First-principles data

formula	space group	system	functional	remark	result
Ge1 Ni4 Sb1	Cmcm	-	r²SCAN	-	resistivity times mean free path along worst axis 19.8 ×10⁻¹⁶ Ω m²
TiIrCuAl	F-43m	-	MACE-MPA-0 (machine-learned potential)	-	formation energy -0.65 eV/atom
As1 K2 Na1	F4̄3m	-	mTASK	-	hole mass (harmonic mean over directions) 1.137 m_e
Ga1 La1 Pd2	P6₃/mmc	-	r²SCAN	-	formation energy -0.87 eV/atom
As1 Au1 Ba2	Immm	-	SOGGA11	-	theoretical band gap 0.68 eV
melt-quenched amorphous Si₄N₂O₅	-	Ga-for-Si substitution, ⟨…⟩ over sites	r²SCAN	the same calculation in HSE06 failed its lab check in oxides; a learned potential made the glass	transition level above valence band (0/-1) 0.36 eV; transition level above valence band (-1/-2) 4.59 eV
cuspidine-type La₄Ga₂O₉	-	-	r²SCAN	-	electronic permittivity 3.73; ionic permittivity 12.2; refractive index 1.93; birefringence 0.020; reflectance below the gap 0.101; electronic polarisability 27.9 Å³ per formula unit
KBe2(BO3)F2	R32	at 300 K	r²SCAN	-	cubic forces at classical thermal displacements percent of harmonic 14; four phonon percent of heat carrying phonons scattering 24; tunnelling percent of conductivity 12
In5 P3 S3	Cm	neutral S vacancy, in the sulfur-rich limit	r2SCAN+rVV10	-	formation energy 2.48 eV
Ca2 Ho1 O6 Ta1	P2₁/c	(010) surface	r²SCAN	-	surface energy 1.34 J/m2
Ru2 Si4 Zr3	C2/m	-	r²SCAN	-	absorption of a small sphere in water (400 to 700 nm) 13 μm²/μm³; absorption of a small sphere in water (700 to 1350 nm) 5.1 μm²/μm³
Hf1 Zn7	Fm3̄m	-	r²SCAN	-	density of states within about 0.2 eV of the Fermi level 0.541 states/eV per atom